When SnGe5 in Imm2, orthorhombic is calculated with DFT (PBEsol), the near-Fermi-level density of states (DOS, window half-width ≈ 0.2 eV) is 0.036 states/eV per atom. We ran GW (G₀W₀@PBE) on L12 Al3Ti in Pm-3m, cubic (+1% uniaxial strain along [110]) and found that its near-Fermi-level density of states (DOS, window half-width ≈ 0.2 eV) is 0.621 states/eV per atom and its Fermi-surface average of vF is 5.226 10⁵ m/s.